r2SCAN+rVV10 predicts that the (10-1) surface plane of Bi3AsSe3 (P21/m, No. 11) (top layer Se, then Se and Bi, from the bulk band edges) has a surface electron affinity of 4.86 eV.
HSE06 + SOC predicts that electrons in CsAlO2 (Fd-3m) has a Seebeck coefficient α for a doping density of 1e+18/cm³ at 900 K of -519 μV K⁻¹, a Seebeck coefficient α for a doping density of 1e+19/cm³ at 900 K of -325 μV K⁻¹, a Seebeck coefficient α for a doping density of 1e+20/cm³ at 900 K of -168 μV K⁻¹ and a Seebeck coefficient α for a doping density of 1e+21/cm³ at 900 K of -129 μV K⁻¹.
r2SCAN meta-GGA gives Fe2Pd5Pt5 (C2/m, No. 12) a local magnetic moment on Fe of 3.54 Bohr magnetons.
r2SCAN+rVV10 predicts that an α-Al(110)/cubic Y2Ti2O7(110) stack (remark: this method failed a lab check: work of separation) has a work of separation (WoS) of 0.949 J/m^2.